Calculations on half-Heusler ZrIrAs (F-43m) with r²SCAN yield an isochoric heat capacity (50 K) of 18.9 J/(mol K), an isochoric heat capacity (100 K) of 46.8 J/(mol K), an isochoric heat capacity (200 K) of 65.7 J/(mol K), an isochoric heat capacity (298 K) of 70.5 J/(mol K), an isochoric heat capacity (600 K) of 73.8 J/(mol K) and an isochoric heat capacity (1000 K) of 74.4 J/(mol K).